BaZn2GeSi (space group I4mm, no. 107) by DFT (r2SCAN) => absorption of a small sphere in water (400 to 700 nm) 11 μm²/μm³, absorption of a small sphere in water (700 to 1350 nm) 4.7 μm²/μm³
CaMgSn (space group P-62m, no. 189) by DFT (r2SCAN) => absorption of a small sphere in water (400 to 700 nm) 11 μm²/μm³, absorption of a small sphere in water (700 to 1350 nm) 0.75 μm²/μm³
Y4AgS2 (space group Cmcm, no. 63) by DFT (r2SCAN) => absorption of a small sphere in water (400 to 700 nm) 26 μm²/μm³, absorption of a small sphere in water (700 to 1350 nm) 8.8 μm²/μm³
ordered Ta2.5Nb0.5Sn (space group P-4m2, no. 115) by DFT (r2SCAN) => absorption of a small sphere in water (400 to 700 nm) 12 μm²/μm³, absorption of a small sphere in water (700 to 1350 nm) 4.4 μm²/μm³
La12Ni6Al (space group Im-3) by DFT (r2SCAN) => absorption of a small sphere in water (400 to 700 nm) 18 μm²/μm³, absorption of a small sphere in water (700 to 1350 nm) 4.4 μm²/μm³
WIr (space group P4/mmm) by DFT (r2SCAN) => absorption of a small sphere in water (400 to 700 nm) 8.6 μm²/μm³, absorption of a small sphere in water (700 to 1350 nm) 4.6 μm²/μm³
Y2Zn3Ga4Al (space group P-4m2) by DFT (r2SCAN) => absorption of a small sphere in water (400 to 700 nm) 11 μm²/μm³, absorption of a small sphere in water (700 to 1350 nm) 4.2 μm²/μm³
MgAg6Sn2 (space group P42/mnm, no. 136) by DFT (r2SCAN) => absorption of a small sphere in water (400 to 700 nm) 15 μm²/μm³, absorption of a small sphere in water (700 to 1350 nm) 3.4 μm²/μm³
CaLaPd5Ge2 (space group P4/mmm) by DFT (r2SCAN) => absorption of a small sphere in water (400 to 700 nm) 20 μm²/μm³, absorption of a small sphere in water (700 to 1350 nm) 6.7 μm²/μm³
CaLaSn (space group P4/nmm, no. 129) by DFT (r2SCAN) => absorption of a small sphere in water (400 to 700 nm) 16 μm²/μm³, absorption of a small sphere in water (700 to 1350 nm) 4.2 μm²/μm³
ZrV2Mo (space group Immm, no. 71) by DFT (r2SCAN) => absorption of a small sphere in water (400 to 700 nm) 11 μm²/μm³, absorption of a small sphere in water (700 to 1350 nm) 4.5 μm²/μm³
tetragonal Mn3Ge by DFT (r2SCAN) => absorption of a small sphere in water (400 to 700 nm) 12 μm²/μm³, absorption of a small sphere in water (700 to 1350 nm) 4.3 μm²/μm³
Sb8S3 (space group R-3m) by r²SCAN+rVV10 => absorption of a small sphere in water (400 to 700 nm) 8.1 μm²/μm³, absorption of a small sphere in water (700 to 1350 nm) 2.6 μm²/μm³
SrAl2Sn2 (space group P-3m1, no. 164) by DFT (r2SCAN) => absorption of a small sphere in water (400 to 700 nm) 7.2 μm²/μm³, absorption of a small sphere in water (700 to 1350 nm) 1.3 μm²/μm³
ScAg8In2 (space group C2/m, no. 12) by DFT (r2SCAN) => absorption of a small sphere in water (400 to 700 nm) 14 μm²/μm³, absorption of a small sphere in water (700 to 1350 nm) 3.5 μm²/μm³
Y4SnSb3 (space group Pm-3m, no. 221) by r²SCAN+rVV10 => absorption of a small sphere in water (400 to 700 nm) 14 μm²/μm³, absorption of a small sphere in water (700 to 1350 nm) 9.8 μm²/μm³